Computed values

## Cmce P(010) on I-42d CuInSe2(101)
r2SCAN+rVV10 with HSE06 band edges results
valence band lineup (P measured from CuInSe<sub>2</sub>): 0.55 eV
conduction band lineup (P measured from CuInSe<sub>2</sub>): 0.20 eV

## LiBa<sub>3</sub>IrO<sub>6</sub> in #15
DFT-r2SCAN results
largest local spin moment inside an integration sphere: 0.80 Bohr magnetons
energy difference E<sub>non</sub>-AM − E<sub>AM</sub> between the most stable non-altermagnetic and altermagnetic orders: -0.4 meV per magnetic atom

## NdPmBr<sub>3</sub> in #12
r2SCAN+rVV10 shifted to the HSE06 gap results
n (λ = 589 nm, E at 57° to a): 2.31
refractive index (589 nm, 29° from c): 2.45
refractive index n along [010] at λ = 589 nm: 3.85

## WRu<sub>3</sub> in #221
CHGNet 0.3.0 (machine-learned potential) results
lowest zone-center optical phonon frequency (negative if imaginary): -41.06 cm-1

## ilmenite-type zinc metastannate(0001) in #148, 18.7 Å film
DFT-r2SCAN results
γ<sub>surf</sub>: 0.56 J/m^2

## chrysoberyl (beryllium aluminate)
DFT-HSE06 results
formation energy: -3.09 eV/atom
experimental value: formation enthalpy = -2298.5 kJ/mol (chrysoberyl, 298 K)

## Y<sub>2</sub>Rh<sub>4</sub>In<sub>3</sub> in #64
DFT-r2SCAN results
CIELAB lightness L*: 79
CIELAB a* (+ red, − green): -1
b* (CIELAB color): 5
C*<sub>ab</sub>: 5

## amorphous La50Zr50 oxynitride with 25% N
r2SCAN+rVV10 results
remark: a learned potential made the glass
Cahill-Watson-Pohl minimum thermal conductivity at room temperature: 0.81 W/m·K
Cahill-Pohl lower limit to the thermal conductivity at high T: 0.89 W/m·K
compressional wave velocity: 4.96 km/s
transverse sound velocity: 2.50 km/s

## Li<sub>5</sub>MgZnAs<sub>3</sub> in #186
DFT-r2SCAN results
magnetization M: 0.00 μ_B/atom

## cubic AlAs(110)/cubic Si(110) junction
r2SCAN+rVV10 results
work of separation W<sub>sep</sub>: 2.56 J/m^2
shortest distance across the interface: 2.37 Å
interfacial dipole energy: -0.519 eV

## Cr<sub>3</sub>GeC<sub>2</sub> in #194
DFT-r2SCAN results
elastic tensor component C<sub>11</sub>: 279 GPa
elastic tensor component C<sub>12</sub>: 91.3 GPa
elastic tensor component C<sub>13</sub>: 88.1 GPa
elastic tensor component C<sub>33</sub>: 268 GPa
elastic tensor component C<sub>44</sub>: 86.2 GPa

## La3AcCu2O8 in P4mm
r2SCAN+U results
magnetization M: 0.00 μ_B/atom